Q: What does r²SCAN give for KHBrI (Pm)?
A: The unit cell volume (4 atoms) is 154.6 Å³.

Q: What does GFN1-xTB (tight binding) give for Ag (I4/mmm)?
A: The unit cell volume is 38.15 Å³ and the number of atoms in the cell is 2.

Task: estimate the vdW-DF3-opt1 result for ordered Mg0.2Zn0.8S0.4Se0.6 (R3m).
Answer: unit cell volume (hexagonal axes) 655.1 Å³ and number of atoms in the cell 30

Task: estimate the r²SCAN result for MnZr2B4 (Immm).
Answer: unit cell volume 157.8 Å³ and number of formula units Z 2

Task: estimate the optB86b-vdW result for B2 CuTi.
Answer: unit cell volume (Z = 1) 28.51 Å³ and volume per atom 14.25 Å³

Task: estimate the r²SCAN result for Pd9InAl2 (P4/mmm).
Answer: unit cell volume (Z = 1) 180.0 Å³

Q: What does HSE give for K2Cd2OSe2 (C2/m)?
A: The unit cell volume (Z = 2) is 362.1 Å³.

Task: estimate the LDA result for Mo2WSTe3Se2 (Cm).
Answer: unit cell volume (18 atoms) 392.1 Å³ and volume per atom 21.78 Å³

Task: estimate the r²SCAN result for Zn13Ti (C2/m).
Answer: unit cell volume (Z = 2) 421.7 Å³

Q: What does PET-MAD-S 1.6 (machine-learned potential) give for Rh2TiW3 (Fmm2)?
A: The unit cell volume is 379.1 Å³, the number of formula units Z is 4 and the volume per atom is 15.80 Å³.

Q: What does r²SCAN+rVV10 give for YNaCl4 (P-1)?
A: The unit cell volume (Z = 2) is 291.7 Å³ and the volume per atom is 24.31 Å³.

Q: What does r²SCAN give for AgCO3 (R-3c)?
A: The unit cell volume (hexagonal axes) is 342.0 Å³ and the number of formula units Z is 6.

Task: estimate the PET-OMAD-S (machine-learned potential) result for Si4CGe3 (Amm2).
Answer: unit cell volume (16 atoms) 288.2 Å³

Q: What does r²SCAN give for GaAgPt2 (P4/mmm)?
A: The unit cell volume is 61.44 Å³ and the number of atoms in the cell is 4.

Task: estimate the PBE+D3(BJ) result for Hf2SeTe3 (P3m1).
Answer: unit cell volume 165.0 Å³ and number of formula units Z 1

Task: estimate the LDA+U result for CuYOSe (P4/nmm).
Answer: unit cell volume 124.3 Å³ and number of atoms in the cell 8